First-principles data

We ran r²SCAN on BaAgO2 in P4/mmm and found that its volume of the conventional unit cell is 66.96 Å³ and its number of formula units Z is 1. When MnFeGaS4 in I-4 is calculated with r²SCAN, the volume of the conventional unit cell (Z = 2) is 299.3 Å³. We ran PBEsol on Ta3Sb in Pm-3n and found that its volume of the conventional unit cell is 143.8 Å³ and its number of formula units Z is 2. We ran MACE-MPA-0+D3(BJ) (machine-learned potential) on ordered In0.5Ga0.5N in P3m1 and found that its volume of the conventional unit cell (4 atoms) is 53.86 Å³. When ordered Ge1.5Sn1.5N4 in Pm is calculated with MACE-MPA-0 (machine-learned potential), the volume of the conventional unit cell (14 atoms) is 207.5 Å³. When In5AlN6 in P31m is calculated with LDA, the volume of the conventional unit cell is 170.0 Å³ and the number of atoms in the cell is 12. We ran rVV10 on Ag2TeI6 in R-3 and found that its volume of the conventional unit cell (hexagonal axes) is 971.7 Å³ and its number of formula units Z is 3. When TlZrPS5 in P-1 is calculated with r2SCAN+rVV10, the volume of the conventional unit cell is 403.7 Å³ and the number of formula units Z is 2. When ScTiAg in P4/nmm is calculated with r2SCAN+SOC, the volume of the conventional unit cell (Z = 2) is 115.0 Å³. When Pt2Pd2Te6SeS in Cm is calculated with HSE06+D3(BJ), the volume of the conventional unit cell is 515.6 Å³ and the number of atoms in the cell is 24. When MnCoNiMg in F-43m is calculated with r²SCAN, the volume of the conventional unit cell (Z = 4) is 201.8 Å³. We ran HSE06+D3 on C10H14O4Pt in P-1 and found that its volume of the conventional unit cell (29 atoms) is 271.0 Å³ and its volume per atom is 9.346 Å³. When Ca2InGaPN in Imm2 is calculated with PBEsol, the volume of the conventional unit cell (24 atoms) is 490.8 Å³. When In3Al2GaP3As3 in Cm is calculated with PBEsol, the volume of the conventional unit cell (24 atoms) is 576.8 Å³ and the volume per atom is 24.03 Å³. We ran r²SCAN on Ti5ZnBi3 in P6_3/mcm and found that its volume of the conventional unit cell (Z = 2) is 340.4 Å³. We ran HSE06 on La3Mn2Sb3O14 in R-3m and found that its volume of the conventional unit cell (hexagonal axes, Z = 3) is 877.1 Å³. We ran r2SCAN+rVV10 on HgZn2Te3 in Cc and found that its volume of the conventional unit cell is 722.2 Å³ and its number of formula units Z is 4. When NiAs-type NiTe in P6_3/mmc is calculated with MACE-MPA-0 (machine-learned potential), the volume of the conventional unit cell (Z = 2) is 74.95 Å³. When Mo12NiSi3 in Pmmm is calculated with r²SCAN, the volume of the conventional unit cell is 232.2 Å³ and the number of formula units Z is 1. When NaMnBi in P4/nmm is calculated with PET-OMat-S (machine-learned potential), the volume of the conventional unit cell is 177.8 Å³, the number of formula units Z is 2 and the volume per atom is 29.63 Å³. When Lu3ScC3 in Cc is calculated with HSE06, the volume of the conventional unit cell (Z = 4) is 428.3 Å³. We ran r²SCAN on Ca2LaYNi8 in R3m and found that its volume of the conventional unit cell (hexagonal axes, Z = 3) is 550.4 Å³ and its volume per atom is 15.29 Å³. When Si4Ge3C in P3m1 is calculated with PBEsol, the volume of the conventional unit cell (Z = 1) is 149.2 Å³. We ran r²SCAN on Ni2Pt2AlSi7 in Fmm2 and found that its volume of the conventional unit cell is 696.2 Å³ and its number of atoms in the cell is 48. We ran r²SCAN on AgScSe2 in R-3m and found that its volume of the conventional unit cell (hexagonal axes) is 316.6 Å³, its number of atoms in the cell is 12 and its volume per atom is 26.38 Å³. When PtIn2SnO6 in R3 is calculated with r²SCAN, the volume of the conventional unit cell (hexagonal axes) is 383.2 Å³ and the number of formula units Z is 3. When ZrSnS4 in Imma is calculated with PBEsol, the volume of the conventional unit cell (24 atoms) is 554.3 Å³. We ran r²SCAN on MAX-phase V2CGe and found that its volume of the conventional unit cell (Z = 2) is 94.00 Å³. When Sc2ZnSb4 in P-4m2 is calculated with PET-MAD-S 1.6 (machine-learned potential), the volume of the conventional unit cell (Z = 1) is 168.9 Å³. We ran r2SCAN+D3(BJ) on MgCdHg2S4 in Pmm2 and found that its volume of the conventional unit cell (8 atoms) is 197.0 Å³. When K2CaC2O6 in R-3m is calculated with r²SCAN, the volume of the conventional unit cell (hexagonal axes) is 453.0 Å³ and the number of atoms in the cell is 33. We ran r²SCAN on Y3Zr4 in P6_3/m and found that its volume of the conventional unit cell (14 atoms) is 378.0 Å³ and its volume per atom is 27.00 Å³.